Calculated properties

At the r2SCAN+D3(BJ) level, ZrMoS<sub>4</sub> in Pmmn, #59 (uniaxial strain ε = +2.4% along [100]) shows a longest Mo–neighbour distance in the first coordination sphere of 2.438 Å and an average transverse strain of -0.741 %. According to r²SCAN, Ti<sub>2</sub>Mo<sub>2</sub>C<sub>3</sub> in C2/m, #12 (under biaxial strain of +1.5% in the (001) plane) has a longest Mo–neighbour distance in the first coordination sphere of 2.157 Å and a (001) out-of-plane strain of -0.733 %.